Crystal, Space group, Theory, Remark, Result
VMoC (vanadium molybdenum carbide), No. 14, DFT-r2SCAN, -, volume of the conventional unit cell (Z = 4) 139.4 Å³
Ru-Rh-Al compound RuRhAl2, No. 123, DFT-r2SCAN, -, volume of the conventional unit cell (Z = 1) 52.78 Å³; volume per atom 13.20 Å³
Hf-V compound HfV4, No. 12, DFT-r2SCAN, doubtful: it relaxed to a cell whose proportions differ from the given one's by over 8%, volume of the conventional unit cell (10 atoms) 150.5 Å³
Mo2S2SeTe, P3m1, DFT (LDA), -, volume of the conventional unit cell (6 atoms) 114.5 Å³
Y-Pt-In compound Y2Pt2In, No. 127, DFT-PBE, -, volume of the conventional unit cell (10 atoms) 223.5 Å³
CdZn2BiSb (cadmium zinc bismuth antimonide), No. 164, N12, -, volume of the conventional unit cell 246.8 Å³; number of formula units Z 2; volume per atom 24.68 Å³
Y2CH2, No. 119, PET-OMAD-S (machine-learned potential), -, volume of the conventional unit cell (Z = 2) 213.0 Å³
Sc-In-Al compound ScIn2Al, No. 119, DFT-HSE06, -, volume of the conventional unit cell 170.5 Å³; number of formula units Z 2
TiS2 (titanium sulfide), No. 141, WC, -, volume of the conventional unit cell (Z = 4) 224.2 Å³
Pb2CdO3 (lead cadmium oxide), No. 139, SevenNet-l3i5 (machine-learned potential), -, volume of the conventional unit cell (Z = 2) 211.6 Å³
Mn2RuC6N6, No. 162, N12, not the ground state, volume of the conventional unit cell (15 atoms) 205.6 Å³
SrCrAsF, No. 129, DFT-r2SCAN, -, volume of the conventional unit cell 151.4 Å³; number of atoms in the cell 8; volume per atom 18.92 Å³
Lu3ZrAs4, Cmmm, DFT-HSE06, -, volume of the conventional unit cell (Z = 2) 354.1 Å³
BaAuIn2Ge (barium gold indium germanide), No. 107, DFT (LDA), -, volume of the conventional unit cell 243.1 Å³; number of atoms in the cell 10
CdSnSe2, R-3m, DFT-PBE, -, "volume of the conventional unit cell (hexagonal axes, Z = 3) 309.2 Å³"
ScHf11N12S6, No. 157, DFT-r2SCAN, -, volume of the conventional unit cell 426.6 Å³; number of formula units Z 1
HfAsP, P4/nmm, DFT-HSE06, -, volume of the conventional unit cell (6 atoms) 103.8 Å³
Sc3IrC4 (scandium iridium carbide), No. 71, DFT (LDA), -, volume of the conventional unit cell (Z = 2) 178.4 Å³
V2SnPbH2 (vanadium tin lead hydride), No. 25, DFT-PBE, doubtful, volume of the conventional unit cell (6 atoms) 85.40 Å³; volume per atom 14.23 Å³
omega-phase Ti, -, DFT-r2SCAN, -, volume of the conventional unit cell (3 atoms) 51.04 Å³
NbMoS2Se2, No. 187, PBE+D3(BJ), -, volume of the conventional unit cell 114.9 Å³; number of formula units Z 1; volume per atom 19.15 Å³
alpha-GeTe, R3m, MACE-MPA-0 (machine-learned potential), -, volume of the conventional unit cell (hexagonal axes) 171.5 Å³; number of atoms in the cell 6; volume per atom 28.59 Å³
Sr-Hf-Zn compound Sr2HfZn, No. 139, DFT-r2SCAN, -, volume of the conventional unit cell (Z = 2) 253.5 Å³; volume per atom 31.69 Å³
Mg5Ir6Si (magnesium iridium silicide), No. 71, DFT-r2SCAN, -, volume of the conventional unit cell 343.0 Å³; number of atoms in the cell 24
Cd3HgSSe3, No. 38, DFT-HSE06, -, volume of the conventional unit cell 451.3 Å³; number of formula units Z 2
MgZrH3 (magnesium zirconium hydride), No. 63, DFT-PBEsol, -, volume of the conventional unit cell 205.5 Å³; number of atoms in the cell 20
LaYAl2O6 (lanthanum yttrium aluminum oxide), No. 155, DFT-PBEsol, -, "volume of the conventional unit cell (hexagonal axes, 30 atoms) 313.8 Å³"
CrVO2(CO3), No. 2, DFT-r2SCAN, -, volume of the conventional unit cell 153.6 Å³; number of formula units Z 2
Cr3W6Ta2, C2/m, PET-OMat-S (machine-learned potential), -, volume of the conventional unit cell (Z = 2) 338.8 Å³
Ta-Fe-Ga compound Ta6FeGa2, No. 189, SevenNet-l3i5 (machine-learned potential), -, volume of the conventional unit cell (Z = 1) 152.8 Å³
Hf-V-Co compound Hf3VCo4, No. 123, DFT-PBEsol, -, volume of the conventional unit cell 114.3 Å³; number of atoms in the cell 8
PtAg3HgCu3, Pmmm, SevenNet-0 (machine-learned potential), -, volume of the conventional unit cell 128.3 Å³; number of formula units Z 1; volume per atom 16.04 Å³